r2SCAN gives Ho₂OSeF₂ [P6₃/m] a vibrational contribution to the free energy at 50 K of 45 meV atom⁻¹, a vibrational contribution to the free energy at 100 K of 42 meV atom⁻¹, a vibrational contribution to the free energy at 200 K of 28 meV atom⁻¹, a vibrational contribution to the free energy at 298 K of 5 meV atom⁻¹, a vibrational contribution to the free energy at 600 K of -107 meV atom⁻¹ and a vibrational contribution to the free energy at 1000 K of -314 meV atom⁻¹.

r2SCAN gives HfNb3V8 [P3m1] (remark: metallic, and in good metals electrons carry most of the heat) a K/G of 7.70, a P-wave velocity V_P of 5.26 km/s, a v_t of 1.75 km/s, a mean sound velocity v_m of 1.99 km/s, a Debye temperature of 239 K and a κ_L,min of 0.79 W/(m K).

r²SCAN+U predicts that Ba₂CuZnMn₂F₁₄ [C2/c] has a formation energy relative to the convex hull of 23 meV atom⁻¹ and a density of 4.94 g/cm³.

r²SCAN+U+rVV10 predicts that CdMn₃Cl₈ [R3̄m] has a minimum Mn–Cl interatomic distance of 2.55 Å and a minimum Cd–Cl interatomic distance of 2.62 Å.

r2SCAN gives Y₄ZrSi₃ [P3̄1m] a volume per atom of 23.5 Å^3/atom.

r2SCAN gives neutral antisite gallium on the aluminum sublattice (site 3 of 3) in InGa₃Al₄As₈ [C2] (32 atoms/cell) an avg. 1NN radial relaxation around the defect (+ outward, − inward) of 0.004 Å and a maximum atomic displacement in the host lattice of 0.004 Å.

r2SCAN predicts that MgLiCuGeSTe3 [P1] has a theoretical smallest direct gap of 0.907 eV.

r2SCAN gives Li₂Ac₃Tl₄ [C2/m] a Tl 6p electron count per atom (filled states) of 2.2 and an E_F-referenced center of mass of the occupied Tl 6p partial DOS of -1.74 eV.

r²SCAN+U gives HgCoV₂O₇ [C2] an electron DOS effective mass of 1.4 m₀, a conduction band effective density of states N_c at 300 K of 4.1e+19 per cm³, a spacing of the two lowest conduction bands in the spin channel of the CBM of 0.23 eV, a valence-band hole effective mass of 4.7 m₀, a m_dh* of 3.8 m₀ and an effective density of states in the valence band at 300 K of 1.9e+20 per cm³.

r2SCAN gives La₃Ni₂Si₂ [Immm] an interband ε_2 at 0.5 eV of 59, an interband ε_2 at 0.75 eV of 43, an interband ε_2 at 1 eV of 34, an interband ε_2 at 1.25 eV of 28, an interband ε_2 at 1.5 eV of 22 and an interband ε_2 at 2 eV of 17.

r2SCAN gives K₂Sn(NH₂)₆ [R3̄] a wavenumber of the most intense infrared band of 712 cm^-1, an IR intensity of the most intense mode of 588 km/mol, a total infrared intensity of 3568 km/mol and a wavenumber of the highest-lying longitudinal polar phonon of 3505 cm^-1.

DD-PBE0 gives La₂Hf₂O₇ [C2/m] a theoretical smallest direct gap of 6.700 eV.